Computed values

1. intermetallic Ag8In2Ga3 (P2/m, no. 10): r2SCAN meta-GGA cell volume 239.7 Å³, number of atoms in the cell 13, volume per atom 18.44 Å³
2. monoclinic GaAlO3: MACE-MPA-0 (machine-learned potential) cell volume 207.9 Å³, number of formula units Z 4